When the F-43m AlP(100)/Pnma CuSbS2(001) interface is calculated with r2SCAN+rVV10, the interfacial work of separation is 1.91 J/m², the shortest film–substrate distance is 2.13 Å and the interface dipole is 1.32 eV. We ran r2SCAN on tetragonal Ni9CuSb2 [P4/mmm] and found that its copper electric field gradient (Vzz) is 1.20 ×10²¹ V/m², its EFG asymmetry parameter η at the Cu site is 0.00, its Cu NQCC (absolute value) is 6.38 MHz, its highest Cu NQR frequency is 3.19 MHz, its antimony electric field gradient (Vzz) is 1.64 ×10²¹ V/m² and its EFG asymmetry parameter η at the Sb site is 0.00.